Computed values

r2SCAN + SOC predicts that holes in La3CuSnS7 [P63] has a maximum power factor per unit relaxation time (PF/τ) at 300 K of 6.4 ×10¹⁰ W/(m K² s), a maximum power factor per unit relaxation time (PF/τ) at 600 K of 7.4 ×10¹⁰ W/(m K² s) and a maximum power factor per unit relaxation time (PF/τ) at 900 K of 7.1 ×10¹⁰ W/(m K² s).

GGA-PBEsol gives HfRh9V2 [P-3m1, trigonal] (remark: without LO-TO splitting) a highest optical phonon frequency at Γ of 272 cm-1.

r²SCAN predicts that CeLi2S4Sn [P2/m, monoclinic] has a computed bandgap of 0.00 eV.

HSE06 predicts that Al2C2Ta [C2/c, monoclinic] has an atomic volume of 11.7 Å³ per atom.

r2SCAN+rVV10 gives Ge49Te28Se23 glass (remark: a learned potential made the glass) a density of 5.18 g/cm3.

r2SCAN+rVV10 predicts that bilayer BiTeCl has a work of separation of 0.214 J m⁻², an in-plane interlayer spring constant per unit area (k∥) of 12.9 GPa/nm and a vertical separation Δz from the lower layer's top atom to the upper layer's bottom atom of 3.002 Å.

r²SCAN predicts that CaZnGa3 [I4mm] has a ħω_p of 5.41 eV, a Fermi-surface rms average of vF of 10.8 ×10⁵ m/s, a ρ·λ of 19.5 ×10⁻¹⁶ Ω m², a smallest principal plasma frequency of 2.83 eV, a maximum Drude plasma frequency of 6.32 eV and a product of resistivity and electron mean free path along the most favourable axis of 14.8 ×10⁻¹⁶ Ω m².

r²SCAN gives O7Tl2U2 [C2/m, monoclinic] a splitting of the top two valence bands of 0.55 eV.

r²SCAN predicts that AgAl3Ca3Si2 [P-62m, hexagonal] has an orbital-resolved DOS at EF for Ca 3d (eV⁻¹ per Ca atom) of 0.12, an orbital-resolved DOS at EF for Ag 4d (eV⁻¹ per Ag atom) of 0.069, an orbital-resolved DOS at EF for Al 3p (eV⁻¹ per Al atom) of 0.17 and an orbital-resolved DOS at EF for Si 3p (eV⁻¹ per Si atom) of 0.15.

r2SCAN+rVV10 predicts that a NbRh3(110)/cadmium fluoride (110) junction (remark: this method failed a lab check: work of separation) has a work of separation of 2.09 J m⁻².

r²SCAN gives B3Be2O7Rb [Pmn21, orthorhombic] a hole effective mass along a of 7.1 mₑ and a m*h,∥c of 40 mₑ.

r2SCAN+rVV10 predicts that SrAl2Cl8 [I41/acd] has a m* of holes parallel to the (001) plane of 18 mₑ and a m*h,∥c of 18 mₑ.

r2SCAN+rVV10 gives perovskite GeMgO3 [Pnma, orthorhombic] a me* of 0.40 mₑ.

r2SCAN+rVV10 gives C15H15BrN2O3 [P-1, triclinic] an atomic volume of 9.4 Å³ per atom.

LDA predicts that Al4NP2As [Pmm2] (remark: doubtful) has a directionally averaged hole effective mass (harmonic mean) of 0.370 mₑ.

r2SCAN+U gives Mn2TeO6 [Pbcm] a net magnetic moment μ of 0.89 μ_B/atom.

r2SCAN and PBEsol+U predicts that CrO5Se [P-1, triclinic] has a strongest IR peak position of 647 cm-1, an intensity of the strongest infrared line of 1874 km/mol, an IR intensity summed over all modes of 7272 km/mol and a wavenumber of the highest-lying longitudinal polar phonon of 937 cm-1.

r²SCAN predicts that MgNiIr2B [P4/mmm] has an imaginary dielectric function ε2 (interband only) at 3 eV of 16 and an imaginary dielectric function ε2 (interband only) at 5 eV of 7.6.

r2SCAN + SOC gives holes in SrTi(PO4)2 [C2/c] a Seebeck coefficient at 900 K and a carrier concentration of 1e+18 cm⁻³ of 842 uV/K, a Seebeck coefficient at 900 K and a carrier concentration of 1e+19 cm⁻³ of 643 uV/K, a Seebeck coefficient at 900 K and a carrier concentration of 1e+20 cm⁻³ of 445 uV/K and a Seebeck coefficient at 900 K and a carrier concentration of 1e+21 cm⁻³ of 245 uV/K.

r²SCAN predicts that 2H-SZn has a mean Bader atomic volume of zinc of 13.1 Å^3 and a mean Bader atomic volume of sulfur of 26.1 Å^3.

HSE06 gives α-KNO3 [Pnma, orthorhombic] a computed bandgap of 5.00 eV.

r²SCAN predicts that Hf4TaN4 [I4/m] has a nearest-neighbour Hf–N distance of 2.21 Å and a nearest-neighbour Ta–N distance of 2.22 Å.

HSE06 + SOC gives electrons in γ-Si3N4 [Fd-3m] a Seebeck coefficient at 900 K and a carrier concentration of 1e+18 cm⁻³ of -610 uV/K, a Seebeck coefficient at 900 K and a carrier concentration of 1e+19 cm⁻³ of -412 uV/K, a Seebeck coefficient at 900 K and a carrier concentration of 1e+20 cm⁻³ of -221 uV/K and a Seebeck coefficient at 900 K and a carrier concentration of 1e+21 cm⁻³ of -75 uV/K.

r²SCAN predicts that Sr2LaY [P4mm] (remark: metallic, and in good metals electrons carry most of the heat) has a B/G of 1.79, a longitudinal acoustic velocity of 2.99 km s⁻¹, a shear wave velocity of 1.69 km s⁻¹, an average speed of sound of 1.88 km s⁻¹, a θD of 157 K and a lower limit of lattice thermal conductivity of 0.28 W/(m·K).